Computed values

Formula	Symmetry	System	Functional	Result	experiment
nitrate of potash	R32	-	r2SCAN0	calculated direct band gap 6.549 eV	-
MgZn4S4Se	Imm2	-	hybrid DFT (HSE06)	calculated direct band gap 3.227 eV	-
auric chloride	P21/c	-	GW (G0W0@r2SCAN)	calculated direct band gap 3.258 eV; median photon energy of the optical transitions 7.799 eV	-
KIn4I5	I4/m	-	RS-DDH	calculated direct band gap 2.544 eV	-
COTe	R3m	-	DFT (LDA)	calculated direct band gap 2.563 eV	-
KRb2TeF	P4/mmm	-	DFT (PBEsol)	calculated direct band gap 2.085 eV	-
NaLuTe2	R-3m	-	DD-r2SCANH	calculated direct band gap 3.494 eV	-
sodium monosulfide	P42/mnm	-	DFT (LDA)	calculated direct band gap 1.794 eV	-
BaAsH	R3m	in the unit cell of BaPH	hybrid DFT (HSE06)	calculated direct band gap 1.770 eV	-
CdZnO2	P-4m2	-	r2SCAN+D3(BJ)	calculated direct band gap 0.343 eV	-
Al5AsSb4	Imm2	at 0.5 GPa	vdW-DF2	calculated direct band gap 0.683 eV	-
Cs3TaS4	I-43m	in the unit cell of Tl3TaS4	hybrid DFT (HSE06)	calculated direct band gap 3.648 eV	-
TiPtSi	F-43m	under an applied pressure of 6 GPa	DFT (PBEsol)	calculated direct band gap 1.751 eV	-
NaBa4Ta3O12	Im-3m	-	DFT (LDA)	calculated direct band gap 3.057 eV	-
Mg3ZnSe4	R-3m	under an applied pressure of 10 GPa	DFT (LDA)	calculated direct band gap 1.302 eV	-
Ti2SnPtS8	P3m1	under biaxial strain of -2.4% in the (0001) plane	r2SCAN+rVV10	calculated direct band gap 0.678 eV	-
InGaSSe	P3m1	-	HSE06+D3(BJ)	calculated direct band gap 1.193 eV	-
Ag2ScInS4	I-4	applied [001]–[100] shear of +1.2%	PBEsol0+SOC	calculated direct band gap 3.252 eV	-
Al5PAsSb3	Imm2	under an applied pressure of 1 GPa	DSH	calculated direct band gap 1.731 eV	-
Hg2Mg2SSe3	P3m1	-	SCAN0	calculated direct band gap 1.934 eV	-
Ag2SbInSe4	Ama2	-	hybrid DFT (HSE06)	calculated direct band gap 0.931 eV	-
post-perovskite CaPtO3	-	-	hybrid DFT (HSE06)	calculated direct band gap 3.154 eV	-
4H-stannic sulfide	-	under biaxial strain of +1.5% in the (0001) plane	GW (G0W0@PBE)	calculated direct band gap 2.333 eV	unstrained SnS2 (CdI2 type (C6), P-3m1): smallest direct gap = 2.88 eV (direct transition, optical absorption)
Cd2Hg3S2Se3	Cm	under biaxial strain of -1.2% in the (100) plane	B1WC	calculated direct band gap 0.488 eV	-
Sc2InGaN4	P2/m	under biaxial strain of +2.4% in the (001) plane	DD-r2SCANH	calculated direct band gap 2.971 eV	-
yttrium monoaluminate	R-3c	-	DD-RSH-CAM	calculated direct band gap 8.374 eV	-
1T-Sc2CCl2	P-3m1	-	HISS	calculated direct band gap 2.446 eV; hole eff. mass (directional harmonic avg.) 0.965 m0	-
HgZn2S2Se(11-20) surface	P3m1	9.9 Å thin film	hybrid DFT (HSE06)	calculated direct band gap 2.278 eV	-
TiPb2O6	P-31m	-	TM	calculated direct band gap 0.963 eV	-
MgZn5Se2Te4	P3m1	under biaxial strain of +2.4% in the (0001) plane	DD-RSH-CAM	calculated direct band gap 1.956 eV	-
C8H10P2	P21/c	-	HSE06+D3(BJ)	calculated direct band gap 4.535 eV	-
Y6ScInN8	P2/m	-	r2SCAN0	calculated direct band gap 2.460 eV	-